Calculated properties

At the r²SCAN+U level, Ba3Ti4O9 (space group C2, No. 5) shows an energy above hull of 57 meV/atom and a density of 5.73 g/cm³.
At the GGA-PBEsol level, Ti2Sb2TeSe (space group Imm2) (at 1 GPa) shows a density of states within about 0.2 eV of the Fermi level of 0.191 states/eV per atom.
At the r²SCAN level, Sm2O2S (space group P-3m1) shows an electronic permittivity of 4.85, an ionic permittivity of 8.46, a refractive index of 2.20, a birefringence of 0.005, a reflectance below the gap of 0.141 and an electronic polarisability of 11.9 Å³ per formula unit.
At the r²SCAN level, CsSmO2 (space group P63/mmc, No. 194) (T = 600 K) shows a lattice thermal conductivity of 2.9 W/(m K), an isotopically pure lattice thermal conductivity of 2.9 W/(m K), a lattice thermal conductivity in 100 nm grains of 2.4 W/(m K), a lattice thermal diffusivity of 1.4 mm²/s, an isochoric heat capacity of 2.06 MJ/(m³ K) and a heat capacity weighted anharmonic linewidth percent of frequency of 5.9.
At the HISS level, CrTiZrN3 (space group I4mm) shows a largest spin moment on one atom of 2.859 μB.
At the r²SCAN with HSE06 band edges level, a H_i center in brownmillerite Sr2In2O5 (space group Ima2, No. 46) (in the growth regime where the defect forms most readily) shows a formation energy with Fermi level in mid gap of 0.30 eV.
At the r²SCAN level, Sr2ZnIn (space group P4/mmm) shows an absorption of a small sphere in water (400 to 700 nm) of 31 μm²/μm³ and an absorption of a small sphere in water (700 to 1350 nm) of 7.3 μm²/μm³.
At the r²SCAN level, TbTiSi (space group P4/nmm, No. 129) shows an absorption of a small sphere in water (400 to 700 nm) of 14 μm²/μm³ and an absorption of a small sphere in water (700 to 1350 nm) of 5.7 μm²/μm³.
According to MACE-MPA-0 (machine-learned potential), Nb4TaC4 (space group I4/m, No. 87) has a volume of 12.4 Å³/atom.
According to TASK, SnHg4Se2Te3 (space group Cm, No. 8) has a density of states within about 0.2 eV of the Fermi level of 0.186 states/eV per atom.
At the r²SCAN level, Sr2LaY (space group P4mm) shows a formation energy of 0.10 eV/atom.
According to r²SCAN, MgIr4Zn2Ge (space group P4/mmm) has an elastic constant (C11) of 375 GPa, an elastic constant (C12) of 135 GPa, an elastic constant (C13) of 156 GPa, an elastic constant (C33) of 321 GPa, an elastic constant (C44) of 114 GPa and an elastic constant (C66) of 93.7 GPa.
At the r²SCAN level, ScAu3Zn2 (space group P-3m1) shows a resistivity times mean free path along worst axis of 19.6 ×10⁻¹⁶ Ω m².
According to r²SCAN, Y4Ga2O (space group Cmce, No. 64) has a shear modulus of 46 GPa and a Young's modulus of 116 GPa.
At the HSE level, A15 Nb3Ge (space group Pm-3n, No. 223) shows a theoretical band gap of 0.00 eV. In the lab, Nb3Ge (Pm-3n) shows a band gap of 0 eV (A15, a metal, no gap).
At the r²SCAN level, SrHfRh (space group P4/nmm) shows a unscreened plasma energy of free electrons of 2.91 eV, a least unscreened plasma energy over polarisations of 1.65 eV, a lowest plasmon of 11.56 eV, a sunlight absorbed by an opaque piece of 51 %, a daylight through a 10 nm film of 32 % and a width of hyperbolic range of 0.00 eV.
According to r²SCAN, AgCuCr4Se8 (space group F-43m, No. 216) has an electrons per atom (filled shells, Ag 4d) of 9.7, a band centre from the Fermi level (filled shells, Ag 4d) of -4.00 eV, an electrons per atom (filled shells, Cu 3d) of 9.7, a band centre from the Fermi level (filled shells, Cu 3d) of -2.12 eV, an electrons per atom (filled shells, Cr 3d) of 4.8 and a band centre from the Fermi level (filled shells, Cr 3d) of -2.06 eV.
At the r²SCAN+rVV10 level, Bi8AuAsCl9 (space group P21/c) shows an energy above hull of 0.0 meV/atom, a cohesive energy of 2.85 eV/atom, a density of 6.99 g/cm³ and a formation energy with spin-orbit coupling of -0.745 eV/atom.
At the r²SCAN level, Hf2ZrNi (space group P4/mmm, No. 123) shows a colour CIELAB (L*) of 82, a colour CIELAB (a*) of -3, a colour CIELAB (b*) of 9 and a colour CIELAB (C*) of 10.
At the r²SCAN+rVV10 level, K2Sc2TeS6 (space group C2/m, No. 12) shows a nearest neighbours (Sc–S) of 2.60 Å, a nearest neighbours (Te–S) of 2.64 Å and a nearest neighbours (K–S) of 3.15 Å.
According to HSE, Cs3PdCl5 (space group P4/mbm) has a theoretical band gap of 3.47 eV.
According to LDA, Cd2Zn4S3Se3 (space group Pm, No. 6) has a theoretical widest gap near the Fermi level of 0.837 eV and a theoretical gap between filled and empty levels of 0.837 eV.
According to GGA-PBEsol, SiGe3 (space group R3m, No. 160) ((0001) biaxial strain, ε = +3%) (remark: without LO-TO splitting) has a highest zone-center phonon of 379 cm-1.
According to GGA-PBEsol, Cd3HgSe4 (space group Pm) (-1.2% biaxial strain in the (100) plane) has a volume of 27.9 Å³/atom.